Within r²SCAN+rVV10, a RbSmO<sub>2</sub>(10-14)/tetragonal BaTiO<sub>3</sub>(110) stack is found to have a work per unit area to separate the interface into two free surfaces of 0.660 J/m², a smallest cross-interface atomic separation of 2.35 Å and an interfacial dipole shift of -1.07 eV. Within r²SCAN, monoclinic Au<sub>2</sub>Ga<sub>2</sub>Se<sub>3</sub>S (space group No. 5) is found to have a compression modulus of 32 GPa.